compound	symmetry	theory	result
Cs2 O3 Sn2	Pnma	Boltzmann equation in r2SCAN+rVV10	off-diagonal share of the lattice thermal conductivity at 300 K from r2SCAN Boltzmann transport 12.88 %; r2SCAN Boltzmann-equation mean phonon linewidth relative to frequency at 300 K 4.02 %; r2SCAN BTE lattice thermal conductivity at 300 K, averaged over x, y and z 1.11 W/(m K)
Ba6 I3 Sb1 Se2	C2/m	r2SCAN+rVV10	Vzz at the Sb nucleus 2.89 ×10²¹ V/m²; Sb-site field-gradient asymmetry parameter 0.06; Sb NQCC (absolute value) 37.9 MHz; maximum antimony nuclear quadrupole resonance (NQR) frequency 11.4 MHz; Vzz at the Se nucleus 2.03 ×10²¹ V/m²; Se-site field-gradient asymmetry parameter 0.04